At the r2SCAN meta-GGA level, Cr2 Mn1 O6 (space group P42/mnm) shows a unit cell volume of 168.1 Å³ and a number of formula units Z of 2.
According to RPBE, C15 HfW2 (space group Fd-3m) has a unit cell volume (24 atoms) of 450.8 Å³.
At the DFT (PBEsol) level, CdTe2O5 (space group C2/c) shows a unit cell volume (32 atoms) of 504.9 Å³ and a volume per atom of 15.78 Å³.
According to DFT (PBE), Hf2 N2 Ti1 (space group R3m) has a unit cell volume (hexagonal axes) of 197.3 Å³, a number of formula units Z of 3 and a volume per atom of 13.15 Å³.
At the HSE06+D3 level, Ba4 F7 Sb1 Te2 (space group R3m) shows a unit cell volume (hexagonal axes, Z = 3) of 961.0 Å³.
According to r²SCAN+D3(BJ)-ATM, Ag5 Mg1 Pd6 (space group Cmmm) has a unit cell volume of 378.3 Å³ and a number of atoms in the cell of 24.
At the HSEsol+SOC level, RhPd (space group P3m1) shows a unit cell volume (Z = 2) of 55.33 Å³.
According to PET-OMAD-S+D3(BJ) (machine-learned potential), Ba1 Li2 S2 (space group P-3m1) has a unit cell volume of 105.0 Å³ and a number of atoms in the cell of 5.
At the r2SCAN meta-GGA level, B4 C1 Ti2 V1 (space group R-3m) shows a unit cell volume (hexagonal axes) of 207.4 Å³ and a number of formula units Z of 3.
According to HSE06 hybrid DFT, KNS3 (space group R3m) has a unit cell volume (hexagonal axes) of 407.9 Å³, a number of formula units Z of 3 and a volume per atom of 27.19 Å³.
According to r2SCAN meta-GGA, LiSbO3 (space group R-3c) has a unit cell volume (hexagonal axes) of 310.6 Å³, a number of formula units Z of 6 and a volume per atom of 10.35 Å³.
According to r²SCAN+D3(BJ), CdCl2-type cadmium dibromide (space group R-3m) has a unit cell volume (hexagonal axes, 9 atoms) of 260.4 Å³.
According to LC-ωPBE, As3 Ga3 In1 Sb1 (space group P1) has a unit cell volume of 387.4 Å³, a number of formula units Z of 2 and a volume per atom of 24.21 Å³.
At the DFT (PBE) level, Cs1 Fe1 S2 (space group Immm) shows a unit cell volume of 479.6 Å³ and a number of atoms in the cell of 16.
At the SevenNet-l3i5 (machine-learned potential) level, Al2 Cl3 F3 (space group Fmmm) shows a unit cell volume (32 atoms) of 562.9 Å³.
According to r2SCAN meta-GGA, B4 F16 K1 Rb3 (space group Pm) has a unit cell volume (24 atoms) of 352.8 Å³ and a volume per atom of 14.70 Å³.
According to DFT (PBEsol), alpha-wolfram has a unit cell volume of 31.47 Å³ and a number of atoms in the cell of 2.
According to EAM (force field), B19 TiAu (space group Pmma) has a unit cell volume of 71.68 Å³ and a number of formula units Z of 2.
According to r2SCAN meta-GGA, Na1 Sc1 Te2 (space group R3m) has a unit cell volume (hexagonal axes, 12 atoms) of 386.3 Å³.
At the DFT (PBEsol) level, Si1 Sn1 (space group Pmma) shows a unit cell volume of 106.3 Å³ and a number of formula units Z of 2.
According to DFT-LDA, Mn3 Sn1 (space group P63/mmc) has a unit cell volume of 102.2 Å³, a number of formula units Z of 2 and a volume per atom of 12.78 Å³.
At the rev-vdW-DF2 level, Mo1 Re1 Se3 Te1 (space group P3m1) shows a unit cell volume of 130.9 Å³ and a number of atoms in the cell of 6.
According to r2SCAN meta-GGA, Co7As (space group Fm-3m) has a unit cell volume of 359.0 Å³ and a number of formula units Z of 4.
At the DFT (PBE) level, Ag1 In1 La2 Sb4 (space group P-4m2) shows a unit cell volume of 225.1 Å³ and a number of formula units Z of 1.
At the r²SCAN+rVV10 level, C11H8N2S (space group P21) shows a unit cell volume (44 atoms) of 446.2 Å³.
According to HSE12s, C1 Ge1 Si1 (space group P3m1) has a unit cell volume (Z = 2) of 83.69 Å³.
According to HISS, ZrTiSi2 (space group P21/m) has a unit cell volume of 127.5 Å³ and a number of formula units Z of 2.
According to r2SCAN meta-GGA, Ag3 Li1 S3 Se1 Ti1 (space group R3m) has a unit cell volume (hexagonal axes, Z = 3) of 640.7 Å³.
At the DFT-LDA level, In2Te3 (space group P3m1) shows a unit cell volume of 178.7 Å³ and a number of atoms in the cell of 5.
According to MACE-MPA-0 (machine-learned potential), Ag1 Ni1 S2 (space group P63/mmc) has a unit cell volume (8 atoms) of 143.1 Å³ and a volume per atom of 17.89 Å³.
At the EAM (force field) level, Ag4 Co1 Cu8 Ni3 (space group P3m1) shows a unit cell volume (Z = 1) of 213.1 Å³.
According to r²SCAN+D4, BaSiTe3 (space group P-1) has a unit cell volume of 362.5 Å³ and a number of formula units Z of 2.